DFT results

| Formula | Space group | Theory | Result |
|---|---|---|---|
| Y4TlIn3 | P4/mmm | r²SCAN | interband ε2 (0.5 eV) 16; interband ε2 (0.75 eV) 22; interband ε2 (1 eV) 44; interband ε2 (1.25 eV) 42; interband ε2 (1.5 eV) 32; interband ε2 (2 eV) 24 |
| hexagonal Ag$_{4}$In$_{6}$Sr | #187 | r²SCAN | field gradient Vzz (Sr) -1.65 ×10²¹ V/m²; field gradient's asymmetry (Sr) 0.00; quadrupole coupling size (Sr) 12.2 MHz; highest NQR line (Sr) 2.03 MHz |
| monoclinic InO$_{3}$Ta | #12 | HSE06 | computed least direct gap 2.49 eV; computed band gap with spin-orbit coupling 2.41 eV; computed least direct gap with spin-orbit coupling 2.47 eV |
| monoclinic CoLi$_{2}$MnO$_{8}$P$_{2}$ | #11 | r2SCAN+U | field gradient Vzz (Co) 8.93 ×10²¹ V/m²; field gradient's asymmetry (Co) 0.83; quadrupole coupling size (Co) 90.7 MHz; highest NQR line (Co) 18.0 MHz; field gradient Vzz (Mn) 3.20 ×10²¹ V/m²; field gradient's asymmetry (Mn) 0.37 |